{"formula": "GaReSi", "sg": "P4/nmm", "case": "T/K = 600", "xc": "r2SCAN meta-GGA", "lattice thermal conductivity (a) [W/(m K)]": 8.0, "lattice thermal conductivity (b) [W/(m K)]": 8.0, "lattice thermal conductivity (c) [W/(m K)]": 5.2}